- Ti2Hf2O7 [C2/m]: MGGAC (remark: another spin order may be lower) magnetic moment per formula unit 2.00 μB
- NbIrCo6 [P4/mmm]: GGA-PBEsol (remark: another spin order may be lower) magnetic moment per formula unit 4.50 μB
- CrB4 [Im-3m]: r²SCAN magnetic moment per formula unit 0.00 μB
- W2CoGa [P4/nmm]: r²SCAN (remark: the magnetic order is undecided) magnetic moment per formula unit 2.2 μB
- NiRe2O8 [P-3m1]: vdW-DF2 magnetic moment per formula unit 2.00 μB
- MnCoPd2Ni2 [P2/m]: LDA (remark: another spin order may be lower) magnetic moment per formula unit 6.28 μB
- CsCl-type FeCo: LDA magnetic moment per formula unit 4.42 μB
- Mn5Co3Sb4 [R3m]: r²SCAN magnetic moment per formula unit 14.54 μB
- VNi6Al [Fm-3m]: r²SCAN magnetic moment per formula unit 0.17 μB
- BaPd2Sb2 [P4/nmm]: r²SCAN magnetic moment per formula unit 0.00 μB
- 2H-MoTe2: rev-vdW-DF2 magnetic moment per formula unit 0.00 μB
- CdAsP [I2_12_12_1]: r²SCAN+rVV10 magnetic moment per formula unit 0.00 μB
- Mn5Co6Si [Immm]: GGA-PBEsol magnetic moment per formula unit 20.87 μB
- Cs4Au2(CN)Cl [Cm]: r²SCAN+rVV10 magnetic moment per formula unit 0.00 μB
- Ac2PtO2 [P-3m1]: HSE magnetic moment per formula unit 0.00 μB
- MnNiAgIn [P4mm]: GGA-PBE (remark: not the ground state) magnetic moment per formula unit 3.86 μB
- RhO(OH) [P2_12_12_1]: r²SCAN+D4 magnetic moment per formula unit 0.00 μB
- W4Tc [I4/m]: r²SCAN magnetic moment per formula unit 0.00 μB
- Sc2IF5 [P4/mmm]: r²SCAN magnetic moment per formula unit 0.00 μB
- TaMnSi4 [C2/m]: GGA-PBEsol (remark: another spin order may be lower) magnetic moment per formula unit 0.72 μB
- CsCu2F7 [Pmc2_1]: r²SCAN magnetic moment per formula unit 0.00 μB
- Zn3VO5 [Cmcm]: r²SCAN+U (remark: the magnetic order is undecided) magnetic moment per formula unit 1.46 μB
- Sr2RuHfO6 [I4/m]: GGA-PBE magnetic moment per formula unit 2.0 μB
- MgPdTeO6 [P42nm]: r²SCAN magnetic moment per formula unit 0.00 μB
- Ba8Zr5W2O24 [Cmmm]: r²SCAN magnetic moment per formula unit 0.00 μB
- PoO2 [Pbca]: HSE06+D3 magnetic moment per formula unit 0.00 μB
- CsOsF6 [R-3m]: GGA-PBEsol (remark: other calculations of this phase find no net moment) magnetic moment per formula unit 3.00 μB
- CoRh [P4/mmm]: r²SCAN magnetic moment per formula unit 3.03 μB
- Hg2CdCl2F4 [P-3m1]: r²SCAN+D4 magnetic moment per formula unit 0.00 μB
- Er4Sb3Se [R-3m]: r²SCAN+rVV10 (remark: 4f moments left out) magnetic moment per formula unit 0.00 μB
- Sc2IrZn [Fm-3m]: GGA-PBEsol magnetic moment per formula unit 0.00 μB
- Co3(BO3)2 [P2_12_12]: r²SCAN+U magnetic moment per formula unit 0.00 μB